Simulation summary

| Compound | Symmetry | lab value | Functional | Remark | Result |
|---|---|---|---|---|---|
| Ti₁₅Si₉C | P6₃mc | - | PBEsol | - | electron phonon coupling lambda 0.36; three lowest branches share of lambda 7 %; superconducting temperature 0.17 K; superconducting temperature anisotropic 0.24 K; superconducting temperature by McMillan's formula 0.20 K; superconducting temperature by Allen and Dynes formula 0.20 K |
| corundum-type V₂O₃ | R3̄c | shear modulus = 80.18 GPa (α-Al2O3 type (trigonal), single crystal, 273 K, Hill average, ultrasonic pulse), Poisson's ratio = 0.294 (α-Al2O3 type (trigonal), single crystal, 298 K, Hill average, ultrasonic pulse), C11 = 216 GPa (trigonal, single crystal, 293 K, ultrasonic), C12 = 71 GPa (trigonal, single crystal, 293 K, ultrasonic), C13 = 150 GPa (high-temperature metallic phase, 273 K) | SCAN | - | isotropic shear modulus 101 GPa; isotropic Young's modulus 262 GPa; isotropic Poisson's ratio 0.299; elastic constant C11 333 GPa; elastic constant C12 139 GPa; elastic constant C13 166 GPa |
| Pb(BF₄)Cl(111) surface | Pmn2₁ | - | r2SCAN+rVV10 | may be polar | surface energy 0.82 J/m2 |
| InVSe₃ | P2₁/m | - | r2SCAN | - | calculated least direct gap 0.41 eV |
| Mg₈RuAg₂ | Immm | - | r2SCAN | - | colour CIELAB (L*) 84; colour CIELAB (a*) 0.00; colour CIELAB (b*) -1; colour CIELAB (C*) 1 |
| Ba₃MnSb₂O₉ | P3̄m1 | - | r2SCAN+U | - | Curie Weiss temperature -111 K |
| Rb₂TiBr₅Cl | I4mm | - | r2SCAN+rVV10 | - | field gradient Vzz (Rb) 0.57 ×10²¹ V/m²; field gradient's asymmetry (Rb) 0.08; quadrupole coupling size (Rb) 1.85 MHz; highest NQR line (Rb) 0.926 MHz; field gradient Vzz (Ti) -1.25 ×10²¹ V/m²; field gradient's asymmetry (Ti) 0.00 |
| Ti5Ga2Ge | I4/mcm | - | r2SCAN | - | quadrupole coupling size (Ge) 8.30 MHz; highest NQR line (Ge) 1.38 MHz |